Simulation summary

tetragonal PbTiO3, under an applied pressure of 5 GPa by DFT-PBEsol -> bulk modulus 152 GPa; vs measured: PbTiO3 (P4mm) at ambient pressure: bulk modulus 81.56 GPa
InBAs2 (space group P-4m2) by DFT-PBEsol -> bulk modulus 83 GPa
Au2Ga2Bi (space group P63/mmc) by DFT (r2SCAN) -> bulk modulus 83 GPa
Y2Rh2In (space group P4/mbm) by DFT (r2SCAN) -> bulk modulus 104 GPa